Calculated properties

We ran r2SCAN+rVV10 with HSE06 band edges on the 2D heterostructure SbI3/BiOBr (remark: this method failed a lab check: barrier for holes) and found that its ΔE_v (BiOBr relative to SbI3) is -1.49 eV. We ran r2SCAN+rVV10 with HSE06 band edges on the 2D heterostructure GaS/SiH (remark: this method failed a lab check: barrier for holes) and found that its ΔE_v (SiH relative to GaS) is 1.26 eV. We ran r2SCAN+rVV10 with HSE06 band edges on PtS2 on PdS2 (remark: this method failed a lab check: barrier for holes) and found that its ΔE_v (PdS2 relative to PtS2) is 0.596 eV. We ran r2SCAN+rVV10 with HSE06 band edges on the 2D heterostructure WTe2/MoTe2 (remark: this method failed a lab check: barrier for holes) and found that its ΔE_v (MoTe2 relative to WTe2) is -0.318 eV. We ran r2SCAN+rVV10 with HSE06 band edges on In2Se3-oct on GeI2 (remark: this method failed a lab check: barrier for holes) and found that its ΔE_v (GeI2 relative to In2Se3-oct) is 0.572 eV. When the 2D heterostructure BN/In2Se3-down is calculated with r2SCAN+rVV10 with HSE06 band edges (remark: this method failed a lab check: barrier for holes), the ΔE_v (In2Se3-down relative to BN) is 1.19 eV. We ran r2SCAN+rVV10 with HSE06 band edges on the 2D heterostructure MoSe2/PtSe2 (remark: this method failed a lab check: barrier for holes) and found that its ΔE_v (PtSe2 relative to MoSe2) is -0.194 eV. We ran r2SCAN+rVV10 with HSE06 band edges on the 2D heterostructure PbI2/HfNBr (remark: this method failed a lab check: barrier for holes) and found that its ΔE_v (HfNBr relative to PbI2) is -0.205 eV.